First-principles data

N-type carriers in GaInO₃ II was studied in PBEsol on HSE06 bands, where its m*_DOS (all valleys, 300 K) equals 0.24 m_e, its 300 K effective density of states of the band equals 0.29 ×10¹⁹ per cm³, its modelled thermopower at 300 K for a carrier density of 1 × 10¹⁸ cm⁻³ equals -260 uV/K, its modeled (S²σ)_max at 300 K equals 4.4 μW/(cm K²), its ion-clamped dielectric constant equals 4.00 and its εs equals 12.3.
N-type carriers in cubic Cd₄TeSe₃ in P4̄3m was studied in PBEsol on HSE06 bands, where its m*_DOS (all valleys, 300 K) equals 0.11 m_e, its 300 K effective density of states of the band equals 0.091 ×10¹⁹ per cm³, its modelled thermopower at 300 K for a carrier density of 1 × 10¹⁸ cm⁻³ equals -200 uV/K, its modeled (S²σ)_max at 300 K equals 7.2 μW/(cm K²), its ion-clamped dielectric constant equals 6.40 and its εs equals 9.8.